Calculated properties

LiAuO<sub>2</sub> [C2/m, No. 12]; DFT-r2SCAN; net moment: 0.00 μB/formula unit
PdGaGeIr2SiTe3 [P21/c]; rev-vdW-DF2; net moment: 0.00 μB/formula unit
Ba2CuTeO6 [C2/m]; r2SCAN+U (remark: in its own antiferromagnetic order); net moment: 0.00 μB/formula unit
LiBiSe<sub>2</sub> [R-3m, No. 166]; r2SCAN+rVV10; net moment: 0.00 μB/formula unit
PrAuO<sub>2</sub> [R-3m, No. 166]; r2SCAN+rVV10 (remark: 4f moments left out); net moment: 0.00 μB/formula unit
CoVAsO<sub>6</sub> [P-31c, No. 163]; r2SCAN+U; net moment: 0.00 μB/formula unit
CrTaC<sub>2</sub> [P4/mmm, No. 123]; DFT (LDA) (remark: another spin order may be lower); net moment: 1.34 μB/formula unit
Li<sub>7</sub>F [P-3m1, No. 164]; r2SCAN+rVV10; net moment: 0.00 μB/formula unit
CuV<sub>2</sub>O<sub>6</sub> [P-1, No. 2]; r2SCAN+U (remark: the magnetic order is undecided); net moment: 1.00 μB/formula unit
Ba3MgTe2F4 [I-4m2]; DFT-r2SCAN; net moment: 0.00 μB/formula unit
Mg<sub>3</sub>Cr<sub>4</sub>O<sub>6</sub>F<sub>6</sub> [I-43m, No. 217]; DFT-r2SCAN (remark: another spin order may be lower); net moment: 11.99 μB/formula unit
NbMnNi<sub>2</sub> [I4/mmm, No. 139]; DFT-PBEsol (remark: another spin order may be lower); net moment: 2.21 μB/formula unit
MgMn<sub>2</sub>SnO<sub>6</sub> [R3, No. 146]; DFT-r2SCAN; net moment: 8.0 μB/formula unit
K<sub>2</sub>Na [P4<sub>2</sub>/mnm, No. 136]; DFT-r2SCAN; net moment: 0.00 μB/formula unit
Nb<sub>3</sub>Mo<sub>7</sub> [C2/m, No. 12]; DFT-r2SCAN; net moment: 0.00 μB/formula unit
WHg<sub>7</sub>As<sub>16</sub> [P1, No. 1]; DFT-r2SCAN (remark: the magnetic order is undecided); net moment: 1.22 μB/formula unit
NbMoS<sub>4</sub> [Pm, No. 6]; rev-vdW-DF2; net moment: 0.00 μB/formula unit
ZnNi<sub>4</sub>O<sub>8</sub> [R-3m, No. 166]; DFT-HSE06; net moment: 0.00 μB/formula unit
chalcopyrite AgFeSe<sub>2</sub>; r2SCAN+D3 (remark: in its own antiferromagnetic order); net moment: 0.00 μB/formula unit
Cs2TlFeF6 [Fm-3m]; DFT-r2SCAN; net moment: 0.00 μB/formula unit
Sc6Ni2Pd [Immm]; DFT-r2SCAN; net moment: 0.00 μB/formula unit
TiAs [P-6m2, No. 187]; HISS (remark: another spin order may be lower); net moment: 0.99 μB/formula unit
YAM (Y<sub>4</sub>Al<sub>2</sub>O<sub>9</sub>); DFT-r2SCAN; net moment: 0.00 μB/formula unit
Cs<sub>3</sub>W<sub>2</sub>Co<sub>4</sub>As<sub>6</sub> [I4/mmm, No. 139]; DFT-r2SCAN; net moment: 0.00 μB/formula unit